Calculated properties

Formula	Symmetry	Theory	Absorption cross section per unit volume of a small sphere in water from 400 to 700 nm [μm²/μm³]	Absorption cross section per unit volume of a small sphere in water from 700 to 1350 nm [μm²/μm³]
La-Pt compound La$_{2}$Pt	Pnma	DFT-r2SCAN	24	5.2